Calculated properties

Calculations on trigonal La2PH2I (P-3m1, #164) with r²SCAN yield an electron density of states mass of 2.3 m_e, an effective density of conduction states at 300 K of 8.5e+19 per cm³, a distance to the next conduction band of 1.03 eV, a hole mass of 0.47 m_e, a hole density of states mass of 1.2 m_e and an effective density of valence states at 300 K of 3.3e+19 per cm³.
With r2SCAN+rVV10, we obtain for monoclinic C16H6CoN10 (P21/c, #14) a net moment of 0.00 μB/atom.
With r²SCAN, we obtain for orthorhombic Mg3Pd3In2 (Immm, #71) a states at the Fermi level of 0.32 per eV per atom.
Calculations on trigonal MgBeSbH (P3m1, #156) with HSE12 yield a volume of 15.3 Å³/atom.